Calculated properties

Within CAM-B3LYP, AgAcOS [P4/nmm, tetragonal] is found to have a volume per atom of 20.7 A^3/atom.

CsTiCl3 [C2/m] was studied in r2SCAN+U+rVV10, where its volume per atom equals 27.8 A^3/atom.